Simulation summary

crystal  space group  method  result
ScPSe2Te2  P-6m2  PBE+D3(BJ)  cell volume V 141.4 Å³; number of atoms in the cell 6
tetragonal Cr6 Dy3 Zn2  I-42m  PBE  cell volume V 807.8 Å³; number of formula units Z 4
CsO3  P21/c  r2SCAN  cell volume V 327.0 Å³; number of formula units Z 4
orthorhombic C2 Pd1 Sc4  Cmcm  r2SCAN  cell volume V (28 atoms) 453.3 Å³
Nb7Ge  Pm-3  HISS  cell volume V (8 atoms) 140.5 Å³
BaSrCd4  F-43m  r2SCAN  cell volume V 699.4 Å³; number of atoms in the cell 24
LaScB2O6  R-3  vdW-DF-C09  cell volume V (hexagonal axes, Z = 3) 349.9 Å³
IrPd3  Pm-3m  r²SCAN-L  cell volume V (4 atoms) 59.99 Å³; volume per atom 15.00 Å³
rhombohedral P1 Sb1 Zn1  R3m  HSE06  cell volume V (hexagonal axes, 9 atoms) 184.4 Å³
orthorhombic ordered Ta0.5Nb0.5W3  Cmmm  PET-OMat-S (machine-learned potential)  cell volume V (16 atoms) 265.8 Å³
monoclinic Ge1 O6 Ta2  Cc  r²SCAN+rVV10  cell volume V (Z = 4) 456.1 Å³
rhombohedral Fe2 Mn1 Ni2  R-3m  r²SCAN+rVV10  cell volume V (hexagonal axes, Z = 3) 176.9 Å³; volume per atom 11.79 Å³